Calculated properties

Within r²SCAN, Mg2Cd2SeS3 (space group P1) is found to have a mean electronic relative permittivity of 4.966 and a long-wavelength refractive index (mean over directions) of 2.228.

Li2Lu2Pd2SiGe (space group R3m) (2 + 2 superlattice) was studied in HSE06, where its volume equals 16 Å³/atom.

Au2CIrLa8 (space group P-1, No. 2) was studied in r²SCAN, where its net moment equals 0.1 μB/atom.

Ag2Si2Y (space group I4/mmm, No. 139) was studied in r²SCAN, where its superconducting temperature at other mu star (0.10) equals 0.00 K and its superconducting temperature at other mu star (0.16) equals 0.00 K.

Bi3Ca3La (space group P213, No. 198) was studied in r2SCAN+rVV10, where its elastic constant (C11) equals 86.0 GPa, its elastic constant (C12) equals 20.5 GPa and its elastic constant (C44) equals 21.3 GPa.

H6K2NaRh (space group P-3m1, No. 164) was studied in MACE-MPA-0 (machine-learned potential), where its shear modulus (Hill average) equals 7.55 GPa, its Young's modulus (Hill average) equals 19.14 GPa, its elastic constant C11 equals 29.79 GPa, its elastic constant C12 equals 8.88 GPa, its elastic constant C13 equals 1.16 GPa and its elastic constant C33 equals 41.57 GPa.

Within r2SCAN+rVV10, Ta3TeI7 (space group P3m1) is found to have a field gradient Vzz (Ta) of -18.0 ×10²¹ V/m², a field gradient's asymmetry (Ta) of 0.07, a quadrupole coupling size (Ta) of 1378 MHz, a highest NQR line (Ta) of 295 MHz, a field gradient Vzz (Te) of -0.32 ×10²¹ V/m² and a field gradient's asymmetry (Te) of 0.00.

Within r2SCAN+rVV10, the KPrO2(0001)/La2O2Te(101) interface is found to have a work of separation of 1.06 J/m², a shortest distance across of 2.49 Å and an interface dipole of -2.94 eV.